YAgAl (C2/m)
functional: DFT (PBEsol)
cell volume V (12 atoms): 251.0 Å³
volume per atom: 20.92 Å³

BaZnAs₂O₅ (C2/c, monoclinic)
functional: r2SCAN meta-GGA
volume of the conventional unit cell: 619.6 Å³
number of formula units Z: 4

C20H14F4I2N4O2 (P-1)
functional: r²SCAN+rVV10
unit-cell volume: 522.1 Å³
number of formula units Z: 1
volume per atom: 11.35 Å³

luberoite (Pt₅Se₄)
functional: B3LYP
cell volume V (Z = 2): 354.2 Å³